Calculated properties

HSE06+D3 gives Cu2SiS3 [No. 36] a volume of the conventional unit cell of 409.4 Å³ and a number of atoms in the cell of 24.
optB88-vdW gives RbAuH2I4 [No. 23] a cell volume V (16 atoms) of 539.8 Å³.
rVV10 predicts that NbVMo2S8 [No. 187] has a unit cell volume of 224.8 Å³ and a number of atoms in the cell of 12.
PBEsol gives Zr2Se [Cmcm] a cell volume V (12 atoms) of 253.7 Å³.
r2SCAN gives Sr2LuSbO6 [No. 148] a unit-cell volume (hexagonal axes, Z = 3) of 412.8 Å³.
PBEsol gives scheelite-type KTcO4 [No. 88] a unit-cell volume of 402.6 Å³ and a number of formula units Z of 4.
r2SCAN+D3(BJ) gives SnO2 [No. 180] a unit cell volume of 203.0 Å³ and a number of formula units Z of 3.
GFN1-xTB (tight binding) gives zinc-blende SiGe a cell volume of 185.1 Å³, a number of formula units Z of 4 and a volume per atom of 23.14 Å³.
r2SCAN+rVV10 predicts that RuBi4Br2 [No. 12] has a unit-cell volume of 879.8 Å³ and a number of atoms in the cell of 28.
r2SCAN predicts that Li5Zn2Ge2 [No. 164] has a volume of the unit cell (Z = 1) of 128.0 Å³ and a volume per atom of 14.22 Å³.
SevenNet-0 (machine-learned potential) gives Pd2NiPtGe4 [No. 6] a conventional cell volume of 126.9 Å³ and a number of formula units Z of 1.
PBEsol gives O3-type NaVS2 (remark: not the ground state) a unit-cell volume (hexagonal axes, 12 atoms) of 209.8 Å³.
PET-MAD-S 1.6 (machine-learned potential) gives CdMgS2 [No. 122] a cell volume of 383.0 Å³ and a number of formula units Z of 4.
r2SCAN gives CuZnGaSe3 [No. 8] a volume of the unit cell of 265.8 Å³ and a number of formula units Z of 2.
LDA predicts that trigonal Li2ZrF6 has a cell volume V (Z = 1) of 92.88 Å³.
HSEsol predicts that Ag8Ga7AlTe8S8 [P1] has a unit cell volume of 798.7 Å³ and a number of formula units Z of 1.